Calculated properties

Formula  Symmetry  Functional  Result
HgIr4P12  Im-3  r2SCAN  volume of the unit cell 533.1 Å³; number of formula units Z 2
KMo2Br7  Fmm2  r2SCAN+rVV10  unit cell volume (40 atoms) 1129 Å³; volume per atom 28.23 Å³
AlInMn8Mo2Nb2Sn2  P4/mmm  r2SCAN  unit cell volume 255.7 Å³; number of formula units Z 1; volume per atom 15.98 Å³
Au2CuIn  P4/mmm  r2SCAN+rVV10  volume of the unit cell (4 atoms) 67.29 Å³